Simulation summary

Calculations on Ag16FeAl7B8O32 (P1) with DFT (r2SCAN) (remark: the magnetic order is undecided) yield a net magnetic moment of 3.22 μB per formula unit.